Computed values

With r2SCAN with HSE06 band edges, we obtain for F on S's site in Ag2MgSiSe3S in Cm an ε(+1/-1) − E<sub>v</sub> of 1.19 eV and an E<sub>c</sub> − ε(+1/-1) of 0.72 eV. Calculations on substitutional Mn on the Sb site in trigonal Al<sub>3</sub>Sr<sub>3</sub>Ge<sub>2</sub>SbO<sub>14</sub> in #150 with r2SCAN with HSE06 band edges (remark: further charges may be stable) yield an ε(+1/0) − E<sub>v</sub> of 1.04 eV, an E<sub>c</sub> − ε(+1/0) of 4.43 eV, an ε(0/-1) − E<sub>v</sub> of 1.49 eV, an E<sub>c</sub> − ε(0/-1) of 3.98 eV and an ε(-1/-2) − E<sub>v</sub> of 4.60 eV. With r2SCAN with HSE06 band edges, we obtain for substitutional Nb on the U site in rhombohedral Tm<sub>6</sub>UO<sub>12</sub> (thulium uranium oxide) in #148 (remark: 4f levels left out) an ε(0/-1) − E<sub>v</sub> of 0.92 eV and an E<sub>c</sub> − ε(0/-1) of 2.79 eV. With r²SCAN, we obtain for a Hf–C defect pair (Hf<sub>Ga</sub>–C<sub>O</sub>) in monoclinic Ga<sub>2</sub>O<sub>3</sub> (remark: the host may rearrange around C_O–Hf_Ga(+2)) an ε(+2/+1) − E<sub>v</sub> of 1.09 eV. Calculations on substitutional N on the O site in KTP-type RbTiO<sub>5</sub>P (site 4a at 0.11 0.81 0.53) with r2SCAN with HSE06 band edges yield an ε(+3/+2) − E<sub>v</sub> of 0.59 eV, an E<sub>c</sub> − ε(+3/+2) of 4.20 eV, an ε(0/-1) − E<sub>v</sub> of 2.36 eV and an E<sub>c</sub> − ε(0/-1) of 2.43 eV. Calculations on a Zr–C defect pair (Zr<sub>In</sub>–C<sub>O</sub>) in bixbyite In<sub>2</sub>O<sub>3</sub> in #206 with r²SCAN (remark: the host may rearrange around C_O–Zr_In(+5); C_O–Zr_In(+5) may not be converged; C_O–Zr_In(+2) has rearranged away from the named sites) yield an ε(+5/+2) − E<sub>v</sub> of 1.13 eV. Calculations on substitutional Nb on the Th site in monoclinic Rb<sub>2</sub>SrThS<sub>4</sub> (rubidium strontium thorium sulfide) in #10 with r2SCAN+rVV10 with HSE06 band edges (remark: further charges may be stable) yield an ε(+1/0) − E<sub>v</sub> of 1.57 eV, an E<sub>c</sub> − ε(+1/0) of 1.64 eV, an ε(0/-1) − E<sub>v</sub> of 2.57 eV and an E<sub>c</sub> − ε(0/-1) of 0.64 eV. Calculations on substitutional Cl on the O site in wolframite-type VInO<sub>4</sub> in #13 (site 4g at 0.25 0.12 0.61) with HSE06 (remark: further charges may be stable) yield an ε(+1/0) − E<sub>v</sub> of 2.02 eV and an E<sub>c</sub> − ε(+1/0) of 1.02 eV.